MoReS2Se2 (space group P3m1)
functional: PBE+D3(BJ)
cell volume V: 109.1 Å³
number of atoms in the cell: 6
volume per atom: 18.18 Å³

CrC (space group Fm-3m)
functional: MACE-MPA-0 (machine-learned potential)
cell volume: 64.84 Å³
number of atoms in the cell: 8

Bi2SnS5 (space group Pmn21)
functional: r²SCAN+rVV10
volume of the unit cell: 1644 Å³
number of formula units Z: 8

SrPdAg4 (space group P-6m2)
functional: PET-OMAD-S (machine-learned potential)
volume of the conventional unit cell: 120.7 Å³
number of formula units Z: 1

NaBa2Cu3S5 (space group C2/m)
functional: RPBE
cell volume V: 997.0 Å³
number of formula units Z: 4

Sc6BCSn2 (space group Fm-3m)
functional: PET-OMAD-S (machine-learned potential)
cell volume V (40 atoms): 749.0 Å³
volume per atom: 18.72 Å³

indium phosphide (InP) (space group P63/mmc)
functional: LDA
cell volume V: 82.21 Å³
number of formula units Z: 2

TaNi (space group Pm-3m)
functional: HSE
unit cell volume (Z = 1): 28.36 Å³

GaAlS3 (space group P321)
functional: r²SCAN+rVV10
conventional cell volume (70 atoms): 1437 Å³

Hf4Co (space group Ibam)
functional: r²SCAN
unit-cell volume (20 atoms): 394.4 Å³

L12 TaRh3 (space group Pm-3m)
functional: r²SCAN+SOC
volume of the unit cell: 57.73 Å³
number of formula units Z: 1
volume per atom: 14.43 Å³

BaCu2GeS3Se (space group P1)
functional: r²SCAN+D3(BJ)
unit cell volume: 179.9 Å³
number of formula units Z: 1

Be2SnPbSb4 (space group I-4)
functional: vdW-DF2
unit cell volume (Z = 2): 508.7 Å³
volume per atom: 31.79 Å³

Rb2H2P2O6·2H2O (space group P21/c)
functional: r²SCAN
conventional cell volume: 910.1 Å³
number of atoms in the cell: 72

Sr2Pd3Zn6 (space group P-62m)
functional: r²SCAN
volume of the conventional unit cell (Z = 1): 215.6 Å³

Li4HF3 (space group Pm-3m)
functional: PET-MAD-S 1.6+D3(BJ) (machine-learned potential)
unit cell volume: 62.14 Å³
number of atoms in the cell: 8

AlCoNiCu (space group Pmmm)
functional: HSE
remark: doubtful
volume of the conventional unit cell (Z = 1): 47.97 Å³

GeH4 (space group Imm2)
functional: r²SCAN+D4
unit-cell volume (10 atoms): 115.5 Å³

La2CoIr3P4 (space group P-4m2)
functional: r²SCAN
cell volume: 168.3 Å³
number of atoms in the cell: 10

MgRuGa (space group Pmmm)
functional: GGA-PBEsol
cell volume: 53.79 Å³
number of formula units Z: 1

CsAg2RhF6 (space group R-3)
functional: rev-vdW-DF2
volume of the conventional unit cell (hexagonal axes): 536.2 Å³
number of atoms in the cell: 30

BeICl (space group I212121)
functional: rev-vdW-DF2
cell volume V: 322.3 Å³
number of atoms in the cell: 12

Pb5SnTe6 (space group C2/m)
functional: HISS
unit cell volume: 814.7 Å³
number of formula units Z: 2

AgZrO3 (space group P21)
functional: r²SCAN
unit cell volume: 1008 Å³
number of formula units Z: 16
volume per atom: 12.60 Å³